| crystal | system | method | remark | mixing enthalpy ΔH_mix with respect to In5GaSe6 and In5GaTe6 in the same 2D structure [meV per atom] |
|---|---|---|---|---|
| In5GaTe4Se2 | two-dimensional crystal | LAK | doubtful: it includes the strain energy of another functional's geometry | 2.572 |